First-principles data

[SevenNet-0 (machine-learned potential)] AlCu₄La (space group Cmmm, no. 65): volume of the unit cell (Z = 2) = 197.6 Å³
[r2SCAN meta-GGA] C14 zirconium dialuminide (space group P6₃/mmc, no. 194): volume of the unit cell (12 atoms) = 211.0 Å³, volume per atom = 17.58 Å³
[DFT (PBEsol)] NiPdCoFe₃ (space group Amm2, no. 38): volume of the unit cell = 139.4 Å³, number of atoms in the cell = 12, volume per atom = 11.62 Å³
[r²SCAN+rVV10] chalcopyrite zinc germanium arsenide (space group I4̄2d, no. 122): volume of the unit cell = 356.2 Å³, number of atoms in the cell = 16
[r²SCAN+rVV10] Pb₂Na₅Cl₁₃ (space group P1̄, no. 2): volume of the unit cell (Z = 1) = 535.0 Å³, volume per atom = 26.75 Å³
[r2SCAN meta-GGA] RbPd2Sb2 (space group C2/m): volume of the unit cell = 287.2 Å³, number of atoms in the cell = 10
[r2SCAN meta-GGA] NbAgRb₂S₄ (space group Fddd, no. 70): volume of the unit cell (Z = 8) = 1930 Å³
[r²SCAN+rVV10] SnMgO (space group Pmmm, no. 47): volume of the unit cell (Z = 25) = 1148 Å³
[r²SCAN+rVV10] ZnY₄Te₃ (space group Pm3̄m, no. 221): volume of the unit cell (Z = 1) = 225.4 Å³, volume per atom = 28.17 Å³
[r2SCAN meta-GGA] CoRuGa2 (space group Fm-3m): volume of the unit cell = 203.0 Å³, number of atoms in the cell = 16
[r2SCAN meta-GGA] Fe₂RuCoSr₂Si₄ (space group C222, no. 21): volume of the unit cell = 344.4 Å³, number of atoms in the cell = 20
[r2SCAN meta-GGA] In₂Ag₆Mg (space group P4₂/mnm, no. 136): volume of the unit cell = 331.9 Å³, number of formula units Z = 2
[AM05] TiNbWCu (space group Pmmm): volume of the unit cell = 60.78 Å³, number of atoms in the cell = 4
[r2SCAN meta-GGA] Zn₅Ag₂Pd (space group I4/mmm, no. 139): volume of the unit cell = 235.5 Å³, number of formula units Z = 2
[PET-OMat-S (machine-learned potential)] MoWCr4 (space group Pmma): volume of the unit cell = 157.3 Å³, number of atoms in the cell = 12, volume per atom = 13.11 Å³
[SevenNet-0 (machine-learned potential)] In₄Ag₃CdSr₄ (space group Pm, no. 6): volume of the unit cell (Z = 1) = 344.6 Å³